Q: What does PET-OMat-S (machine-learned potential) give for L12 Ni3Mn [Pm-3m]?
A: The unit cell volume is 44.99 Å³ and the number of formula units Z is 1.

Task: estimate the vdW-DF2 result for tetragonal YTeI [P4/nmm].
Answer: unit cell volume 211.3 Å³, number of formula units Z 2 and volume per atom 35.21 Å³

Q: What does PBE+D3 give for orthorhombic Ba2OI2 [Ibam]?
A: The unit cell volume (Z = 4) is 703.1 Å³.

Q: What does GGA-PBEsol give for BaAl2ZrO6 [I-42m]?
A: The unit cell volume (20 atoms) is 212.7 Å³.